1. Zr3WSe8 (#166): TM calculated energy band gap 0.00 eV